{"formula": "Sr₂TiSnO₆", "sg": "I4/m", "xc": "DFT-PBEsol", "unit-cell volume [Å³]": 250.5, "number of formula units Z": 2}
{"formula": "chalcopyrite CdSnP₂", "xc": "DFT-PBEsol", "cell volume V (Z = 4) [Å³]": 399.6}
{"formula": "ZnAlAsSe", "sg": "R3m", "xc": "BEEF-vdW", "unit-cell volume (hexagonal axes) [Å³]": 286.4, "number of atoms in the cell": 12, "volume per atom [Å³]": 23.86}
{"formula": "CuNi₃", "sg": "Fmmm", "xc": "r2SCAN+rVV10", "cell volume [Å³]": 169.5, "number of atoms in the cell": 16}
{"formula": "Li₄Mn(O₂)₃", "sg": "R3c", "xc": "PBE0", "cell volume (hexagonal axes) [Å³]": 632.9, "number of atoms in the cell": 66, "volume per atom [Å³]": 9.590}
{"formula": "Sc₃Al₃WO₁₂", "sg": "R3", "xc": "DFT-HSE06", "unit-cell volume (hexagonal axes) [Å³]": 594.7, "number of atoms in the cell": 57}
{"formula": "CuCdZnO3", "sg": "Imm2", "xc": "MACE-MPA-0 (machine-learned potential)", "remark": "doubtful: it relaxed to a cell whose proportions differ from the given one's by over 8%", "unit-cell volume [Å³]": 160.9, "number of atoms in the cell": 12}
{"formula": "Y₂TaNbO₈", "sg": "P1̄", "xc": "MACE-MPA-0 (machine-learned potential)", "unit cell volume [Å³]": 305.3, "number of formula units Z": 2, "volume per atom [Å³]": 12.72}